Calculated properties

Cd4AsSe2I in Aem2 by HSE06 -> unit-cell volume 1003 Å³, number of formula units Z 4
GaAlAsSb in R3m by MACE-MPA-0 (machine-learned potential) -> unit-cell volume (hexagonal axes) 316.5 Å³, number of formula units Z 3
monoclinic NiCu₃ in C2/m, No. 12 by PET-OMat-S (machine-learned potential) -> unit-cell volume (8 atoms) 91.67 Å³
tetragonal TiTa₄C₅ in I4/m, No. 87 by r2SCAN+rVV10 -> unit-cell volume (Z = 2) 217.4 Å³
tetragonal potassium tetrafluoroaluminate in P4/mmm, No. 123 by r²SCAN -> unit-cell volume (Z = 1) 80.76 Å³
CaMgPtGe2 in I-4m2 by PET-OMat-S (machine-learned potential) -> unit-cell volume (Z = 2) 198.5 Å³
Zr2SiGeO8 in I-4m2 by PBEsol -> unit-cell volume 271.8 Å³, number of formula units Z 2
orthorhombic CrNi₅ in Cmmm, No. 65 by r²SCAN -> unit-cell volume (Z = 2) 130.0 Å³